Task: estimate the r²SCAN+rVV10 result for TlAmS2 in R-3m.
Answer: largest sphere-integrated spin magnetic moment 5.89 Bohr magnetons

Q: What does r²SCAN give for HfTi4Bi in C2/m?
A: The largest sphere-integrated spin magnetic moment is 0.83 Bohr magnetons.